First-principles data

## Nowotny–Juza MgLiAs
PBE0@PBE results
calculated minimum vertical band gap: 3.132 eV

## CsTl(SH)2 (space group I4/m)
r2SCAN+rVV10 results
calculated minimum direct band gap: 2.37 eV
calculated SOC-corrected band gap: 2.15 eV

## Fe₂WV₃ (space group #65)
DFT (r2SCAN) results
Bader volume averaged over V sites: 10.5 Å^3
Bader volume averaged over W sites: 19.0 Å^3
Bader volume averaged over Fe sites: 14.5 Å^3

## Ti₃C₂As (space group #194)
DFT (r2SCAN) results
remark: metallic, and in good metals electrons carry most of the heat
Wiedemann–Franz estimate of κe at room temperature: 15 W/m·K
bulk-to-shear modulus ratio: 2.05
P-wave velocity VP: 7.81 km/s
shear-wave speed cs: 4.25 km/s
average sound velocity: 4.74 km/s
Debye temp.: 613 K
κ_min: 1.7 W/m·K

## RuAl0.233Sc0.767 (space group Pm-3m), random alloy
DFT (r2SCAN) results
formation energy per atom: -0.58 eV atom⁻¹

## Pt₂YSi₂ (space group #139)
hybrid DFT (HSE06) results
lowest zone-center optical phonon frequency (negative if imaginary): 57.64 1/cm

## MgO (space group Fm-3m), Hf on Mg's site
hybrid DFT (HSE06) results
zero-phonon line for hole capture in charge state +1: 5.57 eV
reorganisation energy λ for hole capture by a centre of charge +1: 1.20 eV
average phonon energy ⟨ħω⟩ for hole trapping at a defect of charge +1: 81 meV
HR factor S, lower limit (h⁺ capture, charge state +1): 14.9
classical barrier height Eb for nonradiative h⁺ capture at q = +1: 3.96 eV
photoluminescence peak energy for radiative recombination of a valence-band hole with the defect in charge state +1: 4.36 eV

## SrTeSe₂ (space group #6), selenium-site bromine (Br_Se), 2c position, (x, y, z) = (0.51, 0.25, 0.14)
hybrid DFT (HSE06) results
donor level (+1/0) above Ev: 0.94 eV
donor level (+1/0) below Ec: 0.00 eV